Computed values

Crystal  Space group  Theory  Remark  Total spin moment [μB per formula unit]
Dy2O2(CN2)  P-3m1  r²SCAN  4f moments left out  0.00
CaSn2F11  Ibam  r²SCAN  -  1.00
NaPt4Si4  I422  r²SCAN  -  0.00
Li2CoNiAl4  P4/mmm  GGA-PBEsol  -  0.00
CaSn2S3  P-3m1  r²SCAN  -  0.00
Fe5GaSn2  P4/mmm  r²SCAN  another spin order may be lower  12.46
PdFeO2  R-3m  GGA-PBEsol  other calculations of this phase find no net moment  1.04
Zr5CuSn3  P63/mcm  r2SCAN+rVV10  -  0.00
BaCu2P4  I4/mmm  GGA-PBE  -  0.00
DyIrAl2  Cmcm  r²SCAN  not the ground state  5.12
Na2CoGe2O6  Fdd2  r²SCAN  another spin order may be lower  3.00
ZnBe2Te3  Cc  r2SCAN+rVV10  -  0.00